orthorhombic MoBr2Cl (Pmmn, no. 59)
functional: HSE06
calculated smallest direct gap: 3.16 eV

orthorhombic ScAlSi (Cmcm, no. 63), spin-orbit: if heavy
functional: phonons alone in r2SCAN, at 300 K
phonon-limited electrical resistivity at 300 K: 16.47 μΩ-cm
electron MFP at 300 K (r²SCAN, incl. SOC correction if any): 12.7 nm

cubic ordered LaSb0.75As0.25 (Pm-3m, no. 221)
functional: LDA
atomic volume: 31.6 Å³ per atom

monoclinic HfF4·3H2O (P21/c, no. 14)
functional: HSE06
calculated Eg: 8.26 eV

tetragonal Ga4C2SSe (I-4, no. 82)
functional: HSE06
atomic volume: 16.4 Å³ per atom

trigonal CuAs2Se (P3m1, no. 156)
functional: LDA
elastic constant C13: 42.26 GPa
elastic constant C33: 103.5 GPa
elastic constant C44: 25.18 GPa
Poisson's ratio νH in the Hill approximation: 0.309

orthorhombic LiVPO4 (Cmcm, no. 63)
functional: r2SCAN+U
rms displacement of P along the a axis at 298 K: 0.059 Å
b-axis RMS displacement of P at 298 K: 0.059 Å
u_rms of P along c at 298 K: 0.064 Å
rms displacement of O along the a axis at 298 K: 0.083 Å
b-axis RMS displacement of O at 298 K: 0.078 Å
u_rms of O along c at 298 K: 0.078 Å

monoclinic Nb2Se3 (P21/m, no. 11)
functional: r2SCAN+rVV10
Drude plasma frequency: 1.56 eV
root-mean-square Fermi velocity: 2.50 ×10⁵ m/s
ρ0λ product: 53.7 ×10⁻¹⁶ Ω m²
plasma frequency along the direction where it is lowest: 0.96 eV
ωp,max: 1.93 eV
ρλ along the most favorable axis: 37.2 ×10⁻¹⁶ Ω m²

tetragonal GdTe2 (P4/nmm, no. 129)
functional: r2SCAN+rVV10
ρ_calc: 7.80 g/cm^3

orthorhombic U2Fe3Si5 (Ibam, no. 72)
functional: r2SCAN
highest spin moment in any atom-centred sphere: 2.10 μ_B
energy of the lowest competing magnetic order relative to the lowest altermagnetic order: -39 meV per magnetic atom

hexagonal FeRhO3 (P63/mmc, no. 194)
functional: r2SCANh
calculated Eg: 1.69 eV

monoclinic Na2PbRh2O6 (C2/m, no. 12)
functional: r2SCAN
Na-site Vzz: 0.83 ×10²¹ V/m²
sodium electric field gradient (EFG) asymmetry parameter: 0.92
magnitude of the Na quadrupole coupling constant: 2.09 MHz
highest-frequency Na NQR line: 1.18 MHz
Pb-site Vzz: 25.3 ×10²¹ V/m²
lead electric field gradient (EFG) asymmetry parameter: 0.21

cubic Ca6In2ON (Fm-3m, no. 225)
functional: r2SCAN
optical reflectivity R at 450 nm: 24 %
optical reflectivity R at 550 nm: 23 %
optical reflectivity R at 633 nm: 19 %
optical reflectivity R at 650 nm: 17 %

monoclinic Li2PbSiSe3S (Cm, no. 8)
functional: r2SCAN shifted to the HSE06 gap
long-wavelength refractive index: 2.64
optical permittivity ε_opt: 6.98
real part of the complex refractive index at 589 nm: 2.94
birefringence in the long-wavelength limit: 0.164
double refraction for 589 nm light: 0.292
direct-transition absorption onset at α = 1 × 10⁴ cm⁻¹: 2.65 eV

orthorhombic Al2GeO4F2 (Pnma, no. 62), point defect Cl_O, 4c site at fractional coordinates (0.03, 0.25, 0.28), growth optimized for forming this defect
functional: r2SCAN with HSE06 band edges
defect formation enthalpy with the Fermi energy at midgap: 2.33 eV

monoclinic Pb6S2Se3Te (C2/m, no. 12)
functional: optB88-vdW
remark: doubtful: it includes the strain energy of another functional's geometry
E_form: -0.59 eV/atom

monoclinic K3Al4(PO4)2F9 (P21/m, no. 11)
functional: r2SCAN
energy separation between the two highest valence bands: 0.00 eV

triclinic Ba4HfN4 (P-1, no. 2)
functional: r2SCAN shifted to the HSE06 gap
long-wavelength refractive index: 2.52
optical permittivity ε_opt: 6.37
real part of the complex refractive index at 589 nm: 2.84
birefringence in the long-wavelength limit: 0.139
double refraction for 589 nm light: 0.303
direct-transition absorption onset at α = 1 × 10⁴ cm⁻¹: 2.07 eV

Yb2InGe2 (P4/mbm)
functional: r2SCAN
calculated Eg: 0.00 eV

orthorhombic AlB2PAs2 (Imm2, no. 44), +3.6% uniaxial deformation along [010]
functional: PET-OMat-S (machine-learned potential)
wavenumber of the lowest-lying optical phonon at the Brillouin zone centre (negative if imaginary): 159.9 cm-1
mean phonon thermal conductivity κph at a temperature of 300 K: 93.24 W/(m·K)
average κL at 300 K (isotopically pure): 94.26 W/(m·K)

BaSrCu2S2F2 (P4mm), holes
functional: HSE06+SOC
maximum power factor per unit relaxation time (PF/τ) at 300 K: 17 ×10¹⁰ W/(m K² s)
maximum power factor per unit relaxation time (PF/τ) at 600 K: 30 ×10¹⁰ W/(m K² s)
maximum power factor per unit relaxation time (PF/τ) at 900 K: 40 ×10¹⁰ W/(m K² s)

orthorhombic Mg3Ga2Al (Ibam, no. 72)
functional: r2SCAN
closest Ga–Al contact distance: 2.68 Å
closest Mg–Ga contact distance: 2.74 Å

Sr5V3O12F (P63/m), F vacancy
functional: HSE06
ε(1+/0) − Ev: 4.82 eV
Ec − ε(1+/0): 0.85 eV

tetragonal CuZr2O5 (I4/m, no. 87)
functional: r2SCAN
calculated Eg: 1.47 eV

1T-CrTe2
functional: vdW-DF-cx
spin contribution to the Cr magnetic moment: 2.64 μ_B

Ruddlesden–Popper NaNdTiO4 (P4/nmm, no. 129), point defect V_O, direct coordinates 0.25 0.25 0.91, Wyckoff symbol 2c
functional: r2SCAN with HSE06 band edges
remark: The perfect crystal gains by a distortion that a defect or a carrier set off in another calculation, so it is probably unstable at 0 K, and these numbers are for the undistorted form
zero-phonon line (ZPL) for hole capture at q = +1: 3.55 eV
structural relaxation energy after a defect of charge +1 captures a hole: 1.43 eV
⟨ħω⟩ (h⁺ capture, initial q = +1): 48 meV
S (Huang–Rhys, lower bound) for h⁺ capture at q = +1: 29.7
crossing-point barrier for nonradiative multiphonon hole capture by the center in charge state +1: 0.78 eV
emission maximum assuming radiative hole capture by a center of charge +1: 2.12 eV

tetragonal V4Au (I4/m, no. 87)
functional: r2SCAN
remark: without LO-TO splitting
highest-frequency Γ mode without LO–TO splitting: 279 cm-1

hexagonal LaYNi4Sn2 (P-6m2, no. 187)
functional: r2SCAN
single-crystal elastic constant C11: 181 GPa
single-crystal elastic constant C12: 89.1 GPa
single-crystal elastic constant C13: 51.7 GPa
single-crystal elastic constant C33: 78.2 GPa
single-crystal elastic constant C44: 34.2 GPa

monoclinic CuMn2F9 (C2/m, no. 12)
functional: r2SCAN+U
PDOS(EF) of copper 3d orbitals per eV per atom of Cu: 0.017
PDOS(EF) of manganese 3d orbitals per eV per atom of Mn: 0.026
PDOS(EF) of fluorine 2p orbitals per eV per atom of F: 0.003

CaInTe2 (P4/mmm)
functional: r2SCAN+rVV10
density of states at the Fermi level with spin-orbit coupling: 0.29 per eV per atom

Sr2PdPt3Sb4 (P-4m2)
functional: r2SCAN
interband ε2 at 3 eV: 8.4
interband ε2 at 5 eV: 7.4

YInSe3 (R3m), sheet, 3 layers
functional: rev-vdW-DF2
calculated Eg: 0.00 eV